Simulation summary

When ZnHg2MgTe4 in P3m1 is calculated with r²SCAN, the conventional cell volume is 266.4 Å³, the number of formula units Z is 1 and the volume per atom is 33.30 Å³.
When SnPt3S8 in P-3m1 is calculated with PBE+D3(BJ), the cell volume V is 223.1 Å³, the number of atoms in the cell is 12 and the volume per atom is 18.59 Å³.
When TlCu5S3 in Cmcm is calculated with r²SCAN, the volume of the unit cell is 653.0 Å³, the number of atoms in the cell is 36 and the volume per atom is 18.14 Å³.
We ran MACE-MPA-0 (machine-learned potential) on L10 PdAg and found that its unit cell volume (2 atoms) is 33.39 Å³ and its volume per atom is 16.69 Å³.
When Zr6Sc2Mg2C3N7 in Cmmm is calculated with r²SCAN, the volume of the conventional unit cell is 479.6 Å³ and the number of atoms in the cell is 40.
When PbGeCSi in P3m1 is calculated with PET-OMat-S (machine-learned potential), the volume of the conventional unit cell is 82.03 Å³ and the number of atoms in the cell is 4.
When ordered Ge0.625Si0.375 in P3m1 is calculated with PET-OMat-S (machine-learned potential), the cell volume (8 atoms) is 179.3 Å³.
When ZnC2O4 in P21/c is calculated with r2SCAN+rVV10, the unit-cell volume (14 atoms) is 140.7 Å³.
We ran HSE on Ga3ZnN4 in P-43m and found that its volume of the conventional unit cell is 92.29 Å³ and its number of formula units Z is 1.
We ran r2SCAN+rVV10 on Nb5TaTe12 in C2/m and found that its volume of the conventional unit cell (Z = 2) is 988.2 Å³.
When Ti3NbO8 in C2/m is calculated with GGA-PBEsol, the unit-cell volume is 257.1 Å³ and the number of atoms in the cell is 24.
We ran GGA-PBE on Sn2PbBaO6 in P4/mmm and found that its unit cell volume is 143.2 Å³ and its number of formula units Z is 1.